| compound | unit cell volume [Å³], lab-measured |
|---|---|
| Rh2Y (C15 Cu2Mg type, Fd-3m, 24 atoms per cell) | 415 |